First-principles data

| Crystal | Symmetry | System | Functional | Remark | Result |
|---|---|---|---|---|---|
| VO2F | Cc | - | DFT (r2SCAN) | - | average volume per atom 12.1 Å³/atom |
| Sr3Ta6Si4O26 | P-62m | Ta on Si's site, in the growth that favours it most | r2SCAN with HSE06 band edges | further charges may be stable | formation energy in the +1 charge state with the Fermi level at the valence band maximum -2.27 eV; formation energy in the 0 charge state with the Fermi level at the valence band maximum 2.23 eV |
| Ba₂GeSbAs | P2₁/m | - | r2SCAN+rVV10 | - | occupied Sb 5s band center relative to the Fermi level -8.92 eV; 5p-projected electron count per Sb site in the occupied bands 4.1; occupied Sb 5p band center relative to the Fermi level -2.11 eV; 4s-projected electron count per As site in the occupied bands 1.7; occupied As 4s band center relative to the Fermi level -10.05 eV; 4p-projected electron count per As site in the occupied bands 4.5 |
| Cr₄FeCuSe₈ | F4̄3m | - | DFT (r2SCAN) | - | largest local moment 3.52 μB; net magnetization 0.29 T; lowest energy among non-FM spin configurations, referenced to FM -79 meV per magnetic atom |